Task: estimate the DFT-r2SCAN result for Co₂Al₂Si (space group No. 164).
Answer: V_zz at the Co nucleus -0.63 ×10²¹ V/m², cobalt electric field gradient (EFG) asymmetry parameter 0.00, Co quadrupolar coupling magnitude 6.41 MHz, highest NQR transition frequency for Co 1.37 MHz, V_zz at the Al nucleus -2.23 ×10²¹ V/m² and aluminum electric field gradient (EFG) asymmetry parameter 0.00

Task: estimate the DFT-r2SCAN result for Sc₄Pd₂Cu₃ (space group No. 12).
Answer: V_zz at the Pd nucleus -7.24 ×10²¹ V/m², palladium electric field gradient (EFG) asymmetry parameter 0.29, Pd quadrupolar coupling magnitude 115 MHz and highest NQR transition frequency for Pd 34.1 MHz

Q: What does r²SCAN+rVV10 give for Sr2PdBr (space group P21/m)?
A: The V_zz at the Br nucleus is -0.97 ×10²¹ V/m², the bromine electric field gradient (EFG) asymmetry parameter is 0.39, the Br quadrupolar coupling magnitude is 7.25 MHz and the highest NQR transition frequency for Br is 3.71 MHz.

Task: estimate the DFT-r2SCAN result for TiFe2Ir (space group P4/mmm).
Answer: V_zz at the Ti nucleus 1.47 ×10²¹ V/m², titanium electric field gradient (EFG) asymmetry parameter 0.00, Ti quadrupolar coupling magnitude 8.78 MHz, highest NQR transition frequency for Ti 1.88 MHz and V_zz at the Fe nucleus 1.05 ×10²¹ V/m²

Q: What does DFT-r2SCAN give for Ca₂AlGe₃ (space group No. 62)?
A: The V_zz at the Al nucleus is 1.31 ×10²¹ V/m², the aluminum electric field gradient (EFG) asymmetry parameter is 0.08, the Al quadrupolar coupling magnitude is 4.63 MHz and the highest NQR transition frequency for Al is 1.39 MHz.

Task: estimate the r²SCAN+rVV10 result for K₂CuTaSe₄ (space group No. 70).
Answer: V_zz at the K nucleus 0.49 ×10²¹ V/m², potassium electric field gradient (EFG) asymmetry parameter 0.61, K quadrupolar coupling magnitude 0.718 MHz, highest NQR transition frequency for K 0.381 MHz, V_zz at the Cu nucleus -1.33 ×10²¹ V/m² and copper electric field gradient (EFG) asymmetry parameter 0.51

Q: What does DFT-r2SCAN give for TlSmMo2O8 (space group P4/nnc)?
A: The V_zz at the O nucleus is -2.43 ×10²¹ V/m², the oxygen electric field gradient (EFG) asymmetry parameter is 0.96, the O quadrupolar coupling magnitude is 1.51 MHz and the highest NQR transition frequency for O is 0.401 MHz.

Task: estimate the DFT-r2SCAN result for Zr₄In₂CP (space group No. 164).
Answer: V_zz at the P nucleus 0.98 ×10²¹ V/m² and phosphorus electric field gradient (EFG) asymmetry parameter 0.00

Q: What does r²SCAN+rVV10 give for Y₄SbTe₃ (space group No. 65)?
A: The V_zz at the Sb nucleus is -0.97 ×10²¹ V/m², the antimony electric field gradient (EFG) asymmetry parameter is 0.25, the Sb quadrupolar coupling magnitude is 12.7 MHz and the highest NQR transition frequency for Sb is 3.77 MHz.

Task: estimate the DFT-r2SCAN result for Nb₂RuB₂ (space group No. 128).
Answer: V_zz at the Nb nucleus -3.50 ×10²¹ V/m², niobium electric field gradient (EFG) asymmetry parameter 0.36, Nb quadrupolar coupling magnitude 27.1 MHz, highest NQR transition frequency for Nb 4.47 MHz, V_zz at the Ru nucleus -2.62 ×10²¹ V/m² and ruthenium electric field gradient (EFG) asymmetry parameter 0.00

Task: estimate the r²SCAN+rVV10 result for NaTl3Te2 (space group C2/m).
Answer: V_zz at the Na nucleus -0.34 ×10²¹ V/m², sodium electric field gradient (EFG) asymmetry parameter 0.71, Na quadrupolar coupling magnitude 0.866 MHz and highest NQR transition frequency for Na 0.467 MHz

Task: estimate the DFT-r2SCAN result for RbTl(H₂PO₄)₂ (space group No. 4).
Answer: V_zz at the Rb nucleus 3.43 ×10²¹ V/m², rubidium electric field gradient (EFG) asymmetry parameter 0.74, Rb quadrupolar coupling magnitude 11.1 MHz, highest NQR transition frequency for Rb 6.03 MHz, V_zz at the Tl nucleus 6.01 ×10²¹ V/m² and thallium electric field gradient (EFG) asymmetry parameter 0.44

Task: estimate the r²SCAN+U result for Rb2KCeF6 (space group P21/c).
Answer: V_zz at the Rb nucleus -2.96 ×10²¹ V/m², rubidium electric field gradient (EFG) asymmetry parameter 0.79, Rb quadrupolar coupling magnitude 9.56 MHz, highest NQR transition frequency for Rb 5.26 MHz, V_zz at the K nucleus -0.79 ×10²¹ V/m² and potassium electric field gradient (EFG) asymmetry parameter 0.23

Q: What does DFT-r2SCAN give for La₂Rh₃Ge₅ (space group No. 72)?
A: The V_zz at the La nucleus is -2.34 ×10²¹ V/m², the lanthanum electric field gradient (EFG) asymmetry parameter is 0.60, the La quadrupolar coupling magnitude is 11.7 MHz and the highest NQR transition frequency for La is 2.40 MHz.

Q: What does DFT-r2SCAN give for Sr₂CaCu (space group No. 63)?
A: The V_zz at the Sr nucleus is -1.40 ×10²¹ V/m², the strontium electric field gradient (EFG) asymmetry parameter is 0.58, the Sr quadrupolar coupling magnitude is 10.3 MHz, the highest NQR transition frequency for Sr is 1.68 MHz, the V_zz at the Ca nucleus is 1.17 ×10²¹ V/m² and the calcium electric field gradient (EFG) asymmetry parameter is 0.03.

Q: What does DFT-r2SCAN give for TiNiSi-type LaPdSn?
A: The V_zz at the La nucleus is 3.38 ×10²¹ V/m², the lanthanum electric field gradient (EFG) asymmetry parameter is 0.10, the La quadrupolar coupling magnitude is 16.9 MHz, the highest NQR transition frequency for La is 3.61 MHz, the V_zz at the Pd nucleus is 5.44 ×10²¹ V/m² and the palladium electric field gradient (EFG) asymmetry parameter is 0.42.